PdCrTeO₆(110) (P4₂nm), top layer 2 O, then O | r2SCAN | on-site magnetic moment μ of the outermost Pd atoms: 0.15 Bohr magnetons
Rb₂NaAlP₂ (Ibam) | r2SCAN+rVV10 | theoretical smallest valence-to-conduction band separation at the same k-point: 2.28 eV
KBiP₄O₁₂ (P2₁) | r2SCAN | P 3p electron count per atom (filled states): 1.1 | mean energy of the filled phosphorus 3p states measured from the valence band edge: -5.72 eV | O 2p electron count per atom (filled states): 5.0 | mean energy of the filled oxygen 2p states measured from the valence band edge: -2.91 eV
La3FeAlS7 (P63) | r2SCAN | shortest Al–S bond length: 2.22 Å | shortest Fe–S bond length: 2.52 Å | shortest La–S bond length: 2.88 Å
rhombohedral Sr₂NI(101̄4) with a cubic InSb(111)A overlayer | r2SCAN+rVV10 | work of separation per unit area: 0.71 J/m2 | minimum distance across the interface d_min: 2.27 Å | interfacial dipole: 1.38 eV
Al4SiC4 (P63mc), Si on Al's site, site 2a at 0 0 0 | HSE06 (remark: further charges may be stable) | (+/0) donor level above the valence band: 1.91 eV | (+/0) donor level below the conduction band: 0.02 eV
CaAg4Au (F-43m) | r2SCAN | electronic density of states N(E_F) with SO coupling: 0.36 per eV per atom
CdIn₂S₄ (R3m) | r2SCAN+D3(BJ) | formation energy: -0.75 eV per atom
NaNb2O4(AsO4) (P21/c) | r2SCAN | magnitude of C_Q(As): 29.2 MHz | highest As NQR frequency: 14.6 MHz
Rb₂AcNp₂O₇ (P2₁) | r2SCAN+U | formation energy: -3.09 eV per atom
HfAu₃ (Pmmn) | PBE+D3 | length of lattice vector a: 4.803 Å | lattice constant b: 6.015 Å | c-axis lattice parameter: 4.914 Å
HfZr₃NbN₅ (R3m), neutral O interstitial defect, 30-atom supercell | r2SCAN | max. displacement of host atoms: 0.400 Å
Ge₇Se₁₂Cl₄ (P4̄) | r2SCAN+rVV10 | formation energy: -0.48 eV per atom
Zr₆Zn₆N (Fd3̄m) | r2SCAN | modulus of rigidity: 65.1 GPa | elastic modulus: 166 GPa | Poisson ratio: 0.27 | theoretical density: 7.28 g/cc | bulk modulus: 122 GPa | Ranganathan–Ostoja-Starzewski anisotropy index: 0.02
RbCsTe (P4/nmm) | RS-DDH | theoretical minimum vertical band gap: 2.960 eV
ScSiSe₃ (R3̄) | r2SCAN+rVV10 | Sc c-axis RMS displacement at 298 K: 0.126 Å | root mean square atomic displacement (Sc, ⊥ c, 298 K): 0.090 Å | Si c-axis RMS displacement at 298 K: 0.109 Å | root mean square atomic displacement (Si, ⊥ c, 298 K): 0.091 Å | Se c-axis RMS displacement at 298 K: 0.115 Å | root mean square atomic displacement (Se, ⊥ c, 298 K): 0.094 Å
Nb₆V₃Ni₃C₂ (Imm2) | r2SCAN | mean atoms-in-molecules (AIM) charge on Nb: 0.98 e | mean atoms-in-molecules (AIM) charge on V: 0.38 e | mean atoms-in-molecules (AIM) charge on Ni: -1.04 e | mean atoms-in-molecules (AIM) charge on C: -1.95 e
MnIn(BF₄)F₂ (C2) | HSE06 | theoretical band-gap energy: 4.34 eV
TiNb₃S₆ (P6₃22) | r2SCAN | theoretical density: 4.73 g/cc | decomposition energy ΔE_d (compound minus competing phases): -38 meV/atom | E_coh: 5.64 eV per atom | density of states at the Fermi level: 0.04 per eV per atom
CuAlTeS (Cc) | r2SCAN | single-axis rms displacement u_rms (Cu, 0 K): 0.053 Å | single-axis rms displacement u_rms (Al, 0 K): 0.053 Å | single-axis rms displacement u_rms (Te, 0 K): 0.038 Å | single-axis rms displacement u_rms (S, 0 K): 0.050 Å
GaP₃O₉ (Cc) | r2SCAN | α_e: 2.13 | conduction-band polaron binding energy: 179 meV | polaronic electron mass: 0.82 m_e | dimensionless Fröhlich hole–phonon coupling constant: 7.16 | mean longitudinal optical phonon energy: 82 meV
BaMnO₃ (P6₃cm) | r2SCAN+U | energy above hull (E_hull): 0.0 meV/atom | theoretical density: 5.79 g/cc [observed: BaMnO3 (β, hexagonal, P63/mmc): density = 6.11 g/cm³ (X-ray density)]
Ba4Zr3TiO12 (P4/mmm), at 8 GPa | r2SCAN | electron effective mass m*: 0.75 m_e
Ta₅Si₃/AlSb(001) interface | r2SCAN | energy per unit interface area: 1.39 J/m2
RbCl₃ (Pnma) | r2SCAN+rVV10 | energy above hull (E_hull): 0.0 meV/atom | E_coh: 2.49 eV per atom | theoretical density: 2.75 g/cc
BaSrCa₄ (F4̄3m) | r2SCAN | modulus of rigidity: 10.1 GPa | elastic modulus: 24.6 GPa | Poisson ratio: 0.22 | theoretical density: 2.08 g/cc | bulk modulus: 14.8 GPa | Ranganathan–Ostoja-Starzewski anisotropy index: 0.04
MgPd9Al2 (P4/mmm) | r2SCAN | plasma energy: 4.81 eV | rms band velocity at the Fermi level: 3.99 ×10⁵ m/s | λ × ρ_0: 10.0 ×10⁻¹⁶ Ω m² | minimum plasma frequency: 4.45 eV | largest principal plasma frequency: 4.98 eV | ρ × λ (best axis): 9.64 ×10⁻¹⁶ Ω m²
HfTi₂Li₃ (P4/mmm) | r2SCAN | theoretical density: 4.747 g/cc | average nearest-neighbor distance: 2.801 Å | length of lattice vector a: 3.239 Å | c-axis lattice parameter: 9.837 Å | average nearest-neighbor distance at the 14-coordinate Li site: 3.004 Å
Co2TaAl (Fm-3m), (111) surface, ending in Al over Co | r2SCAN | electron work function: 4.28 eV
Ag2ZnSnTe3S (Cm), holes | HSE06 + spin-orbit coupling | max. power factor/τ (T = 300 K): 12 ×10¹⁰ W/(m K² s) | max. power factor/τ (T = 600 K): 31 ×10¹⁰ W/(m K² s) | max. power factor/τ (T = 900 K): 48 ×10¹⁰ W/(m K² s)
MgCuZn₄ (Pmma) | r2SCAN | cell volume per atom: 14.6 Å³/atom
CaCu₃Si₄O₁₂ (Im3̄) | LDA | net spin moment: 0.15 μ_B/atom